V$_{2}$ZrSe$_{4}$ [#8], 600 K by r²SCAN => lattice thermal conductivity (a) 2.4 W/(m K), lattice thermal conductivity (b) 3.2 W/(m K), lattice thermal conductivity (c) 2.2 W/(m K)